{"compound": "K₃S₆Sr₂U", "space_group": "C2/m", "method": "r²SCAN+rVV10", "distance to the next valence band of its spin [eV]": 0.56, "distance to the valence top of the other spin [eV]": 0.62}
{"compound": "F₇RhY", "space_group": "P2₁/c", "method": "r2SCAN meta-GGA", "distance to the next valence band of its spin [eV]": 0.00}
{"compound": "MgCr2O4", "space_group": "Fd-3m", "method": "r²SCAN+U", "distance to the next valence band of its spin [eV]": 0.00}
{"compound": "CrNbO₆Ta", "space_group": "P4₂nm", "method": "r²SCAN+U", "distance to the next valence band of its spin [eV]": 0.03}
{"compound": "F₆Fr₂RbYb", "space_group": "Fm3̄m", "method": "r2SCAN meta-GGA", "distance to the next valence band of its spin [eV]": 0.00, "distance to the valence top of the other spin [eV]": 0.97}
{"compound": "MnPb₄S₅", "space_group": "I4", "method": "r²SCAN+rVV10", "distance to the next valence band of its spin [eV]": 0.09}
{"compound": "Br₂Ti", "space_group": "P6₃mc", "method": "r²SCAN+U+rVV10", "distance to the next valence band of its spin [eV]": 0.00}
{"compound": "Nd3Ti3O8Se2", "space_group": "P21/m", "method": "r²SCAN+U", "distance to the next valence band of its spin [eV]": 0.20}